Calculated properties

* tetragonal ErPt<sub>2</sub>Si<sub>2</sub> (100) surface (P4/nmm, no. 129), ErPt<sub>2</sub>Si<sub>2</sub> termination above ErPt<sub>2</sub>Si<sub>2</sub>: DFT (r2SCAN) work function Φ 4.40 eV
* trigonal AsTe<sub>2</sub> (0001) surface (P-3m1, no. 164), d<sub>slab</sub> = 10.9 Å: DFT (r2SCAN) work function Φ 5.29 eV
* η-Mn<sub>3</sub>N<sub>2</sub> (001) surface (I4/mmm, no. 139), MnN termination above Mn: DFT (r2SCAN) work function Φ 3.42 eV
* orthorhombic MoAl<sub>2</sub> (001) surface (Cmcm, no. 63), d<sub>slab</sub> = 11.0 Å: SCAN+rVV10 work function Φ 4.39 eV
* monoclinic Sc<sub>5</sub>SiS<sub>5</sub> (001) surface (C2/m, no. 12), a half-occupied layer of S termination above ScS: DFT (r2SCAN) work function Φ 4.27 eV
* AlB2-type MgB<sub>2</sub> (10-10) surface (P6/mmm, no. 191), Mg termination above B: DFT (r2SCAN) work function Φ 3.77 eV
* trigonal Sc<sub>2</sub>ZrN<sub>3</sub> (10-10) surface (P-3m1, no. 164), d<sub>slab</sub> = 5.5 Å: DFT (PBEsol) work function Φ 3.61 eV
* rhombohedral Ca<sub>4</sub>Ag<sub>3</sub>Sn (0001) surface (R-3m, no. 166), Ag termination above Ca, Ag, Ca and Sn: DFT (r2SCAN) work function Φ 3.10 eV
* D03 Fe<sub>3</sub>Ga (100) surface (Fm-3m, no. 225), 2 Fe termination above FeGa: DFT (r2SCAN) work function Φ 3.85 eV
* A15 Nb<sub>3</sub>Pt (100) surface, Nb<sub>2</sub>Pt termination above Nb: DFT (r2SCAN) work function Φ 4.37 eV
* tetragonal Y<sub>2</sub>Zn<sub>2</sub>Al (100) surface (P4/mbm, no. 127), d<sub>slab</sub> = 6.9 Å: DFT (PBEsol) work function Φ 2.98 eV